Simulation summary

- C<sub>16</sub>H<sub>21</sub>AlClN in P-1: r²SCAN+rVV10 atomic volume 9.4 Å³ per atom
- MgSnN<sub>2</sub> in I-42d, mobile electrons: HSE06 with spin–orbit coupling peak thermoelectric power factor per relaxation time at 300 K 1.8 ×10¹⁰ W/(m K² s), peak thermoelectric power factor per relaxation time at 600 K 4.8 ×10¹⁰ W/(m K² s), peak thermoelectric power factor per relaxation time at 900 K 8.7 ×10¹⁰ W/(m K² s)
- CuCo3O6 in C2/m: r²SCAN max. atomic moment 0.54 μ_B, volume magnetization μ<sub>0M</sub> 0.23 T, Fermi-level spin polarization magnitude 100 %, energy gain of the FM state over the most stable alternative spin configuration 10 meV per magnetic atom
- film of indium arsenide (110) (F-43m) on HfPdSn(110) (F-43m): r²SCAN+rVV10 with HSE06 band edges E<sub>v</sub>(InAs) - E<sub>v</sub>(HfPdSn) -0.54 eV, E<sub>c</sub>(InAs) - E<sub>c</sub>(HfPdSn) -0.83 eV
- Co2Au2GaSb in P-6m2: SevenNet-l3i5 (machine-learned potential) (remark: without LO-TO splitting) highest Γ-point phonon frequency 196 cm^-1
- film of Sc<sub>4</sub>C<sub>3</sub>(110) (I-43d) on germanium selenide (100) (Pnma): r²SCAN+rVV10 with HSE06 band edges E<sub>v</sub>(Sc<sub>4</sub>C<sub>3</sub>) - E<sub>v</sub>(GeSe) 1.23 eV, E<sub>c</sub>(Sc<sub>4</sub>C<sub>3</sub>) - E<sub>c</sub>(GeSe) 0.87 eV
- Pm-3m LuPd(110) on Fddd Sc2Te3(001): r²SCAN+rVV10 with HSE06 band edges (remark: this method failed a lab check: a barrier's change between two metals on one substrate) Schottky barrier to the conduction band 0.12 eV, Schottky barrier to the valence band 0.21 eV
- NaBaCr2F9 in P21/c: r²SCAN+U spacing between the uppermost valence band and the next one of like spin 0.00 eV
- Zn(HSO4)2 in P21/c, electrons: r²SCAN with spin–orbit coupling thermopower S with 1e+18 carriers/cm³ at 300 K -418 μV K⁻¹, thermopower S with 1e+19 carriers/cm³ at 300 K -226 μV K⁻¹, thermopower S with 1e+20 carriers/cm³ at 300 K -75 μV K⁻¹
- V<sub>7</sub>Mn<sub>6</sub>Fe<sub>2</sub> in P2/m, (001)-oriented surface: r²SCAN specific surface energy 2.18 J m⁻²
- Na3La2YSe6 in C2/m: r²SCAN+rVV10 E<sub>hull</sub> 8 meV atom⁻¹, cohesive energy of the solid 4.70 eV atom⁻¹, D<sub>calc</sub> 4.64 g cm⁻³
- NiSnO3 in R-3: r²SCAN+U magnetic moment per atom 0.00 Bohr magnetons per atom